{"formula": "strontium tantalum phosphide (Sr4TaP)", "sg": "P4/nmm", "xc": "r2SCAN", "density [g/cm3]": 3.80, "signed distance to the hull of all other phases (positive above) [meV/atom]": 157, "cohesive energy [eV atom⁻¹]": 3.46, "total DOS at the Fermi energy [per eV per atom]": 0.32}
{"formula": "KNbMoO6", "sg": "P4bm", "case": "(001) surface", "xc": "PBEsol", "remark": "may be polar", "γ_surf [J/m2]": 0.62}